Simulation summary

- La3Mg3IrAu2 [P-62m]: r²SCAN formation energy -0.7 eV/atom
- alpha-quartz SiO2 [P3221], +2.25% shear strain between [1-100] and [0001]: PET-OMAD-S (machine-learned potential) lowest optical phonon at the zone centre (negative if imaginary) 120.5 cm⁻¹
- Ti₄CdCu₃O₁₂ [Im3̄]: PBE+D3 (remark: of the electrons alone, at long wavelengths) refractive index 3.28, birefringence 0.000
- α-ThP₂O₇, p-type transport: r2SCAN + SOC (remark: The holes are so heavy that they may hop rather than move in bands, which the calculation assumes) Seebeck coefficient at 600 K (doping 1e+18 per cm³) 827 μV/K, Seebeck coefficient at 600 K (doping 1e+19 per cm³) 628 μV/K, Seebeck coefficient at 600 K (doping 1e+20 per cm³) 430 μV/K, Seebeck coefficient at 600 K (doping 1e+21 per cm³) 230 μV/K